Pd3NiAg3O8 (C2/m) was studied in r2SCAN+U, where its nickel site moment equals 1.67 Bohr magnetons.
PdNi6Ca3B2 (R-3m) was studied in r2SCAN, where its mean Bader effective charge Q_B of Ca equals 1.30 e, its mean Bader effective charge Q_B of Ni equals -0.38 e, its mean Bader effective charge Q_B of Pd equals -1.03 e and its mean Bader effective charge Q_B of B equals -0.31 e.
Within r2SCAN with spin–orbit coupling, holes in ZrSrSiO5 (C2/c) is found to have a S at carrier concentration 1e+18 cm⁻³ and T = 900 K of 808 μV K⁻¹, a S at carrier concentration 1e+19 cm⁻³ and T = 900 K of 609 μV K⁻¹, a S at carrier concentration 1e+20 cm⁻³ and T = 900 K of 411 μV K⁻¹ and a S at carrier concentration 1e+21 cm⁻³ and T = 900 K of 213 μV K⁻¹.
ZrMn2CdO6 (R3) was studied in LAK, where its magnetic moment equals 0.80 Bohr magnetons per atom.
Within r2SCAN+rVV10 with HSE06 band edges, the InGaO3 (10-12)/MgSe2 (100) interface is found to have a valence band offset ΔE_v (positive if lower in MgSe2) of -2.52 eV and a conduction band offset ΔE_c (positive if lower in MgSe2) of -1.88 eV.
Within r2SCAN, Ti5MoMn6 (Immm) is found to have a zz component of the Mo electric-field-gradient tensor in its principal axis system of -0.36 ×10²¹ V/m², a (V_xx − V_yy)/V_zz at the Mo site of 0.66, a modulus of the molybdenum nuclear quadrupole coupling e²Qq/h of 0.189 MHz and a highest Mo NQR frequency of 0.053 MHz.
C14H9CuN6S (P-1) was studied in r2SCAN+rVV10, where its electron effective mass at 17° from the normal to the ac plane equals 1.7 m_e and its m_e* at 17° from a equals 2.4 m_e.
BaVO6I (P1) was studied in r2SCAN, where its V/N equals 15.9 Å³ per atom.
Within r2SCAN+rVV10, C12H21N2NaS (P-1) is found to have a hole eff. mass (5° from [101]) of 4.1 m_e and a hole eff. mass (13° from [11−1]) of 38 m_e.
The (0001) surface of Na2MgPb (P63/mmc) (ending in Na over MgPb) was studied in r2SCAN, where its surface energy equals 0.24 J/m².
ZrHf3C4 (Pm-3m) was studied in r2SCAN+rVV10, where its G-modulus equals 192 GPa and its tensile modulus equals 456 GPa.
SnAuSc4O (Cmcm) was studied in r2SCAN, where its interband ε_2 averaged over 800–2500 nm equals 31.